First-principles data

## In2Mg5Rh (space group I4/mmm, tetragonal)
DFT-r2SCAN results
cell volume: 318.4 Å³
number of formula units Z: 2
volume per atom: 19.90 Å³